marcasite-type FeSe2 (space group Pnnm) by optB86b-vdW => unit cell volume 98.58 Å³, number of atoms in the cell 6, volume per atom 16.43 Å³
Cu4NiIr (space group #123) by SevenNet-l3i5 (machine-learned potential) => unit cell volume 73.34 Å³, number of formula units Z 1
Sn2YIn (space group #123) by HSE06 => unit cell volume (Z = 1) 101.7 Å³
Ti2HfPb3O9 (space group #65) by r2SCAN => unit cell volume 385.6 Å³, number of atoms in the cell 30
Al2Ni3Mo (space group #123) by EAM (force field) => unit cell volume (6 atoms) 82.72 Å³
VBaO3 (space group #164) by r2SCAN => unit cell volume (25 atoms) 320.2 Å³, volume per atom 12.81 Å³
skutterudite Ru4PrP12 by r2SCAN => unit cell volume (34 atoms) 526.7 Å³, volume per atom 15.49 Å³
BiSb3Se2Te4 (space group #6) by PET-OMat-S+D3(BJ) (machine-learned potential) => unit cell volume (10 atoms) 303.8 Å³, volume per atom 30.38 Å³